Calculated properties

* RhNiCu₃Al₅ (space group #99): r2SCAN ρ_calc 6.344 g/cm³, mean nearest-neighbour distance 2.538 Å, lattice parameter a 2.972 Å, length of lattice vector c 14.44 Å, average distance from the Rh site to its 14 nearest neighbors 2.732 Å
* CaCu₃B (space group #99): r2SCAN ρ_calc 5.796 g/cm³, mean nearest-neighbour distance 2.260 Å, lattice parameter a 4.044 Å, length of lattice vector c 4.231 Å, average first-shell bond length around the Cu site 2.108 Å